{"formula": "CaSnGeO5", "sg": "C2/c", "xc": "hybrid DFT (HSE06)", "calculated direct band gap [eV]": 4.54, "calculated SOC-corrected band gap [eV]": 4.53, "calculated minimum vertical band gap in the presence of SOC [eV]": 4.54}
{"formula": "Pnma CaZrO3(100) on I-42m Cu2WS4(001)", "xc": "r²SCAN+rVV10", "ideal work of separation [J m⁻²]": 0.348, "minimum atom–atom distance between film and substrate [Å]": 2.88, "interface dipole [eV]": 0.158}
{"formula": "Au4InSn5", "sg": "Immm", "xc": "DFT (r2SCAN)", "electron occupation of the 5d subshell per gold atom": 9.6, "occupied Au 5d band centre relative to EF [eV]": -5.16, "electron occupation of the 5s subshell per indium atom": 1.6, "occupied In 5s band centre relative to EF [eV]": -4.92, "electron occupation of the 5p subshell per indium atom": 1.6, "occupied In 5p band centre relative to EF [eV]": -3.62}
{"formula": "tetragonal Y2NBi", "sg": "No. 129", "case": "+2% equibiaxial strain in (110), other strain components zero", "xc": "hybrid DFT (HSE06)", "remark": "without LO-TO splitting", "highest-frequency Γ mode without LO–TO splitting [cm⁻¹]": 496}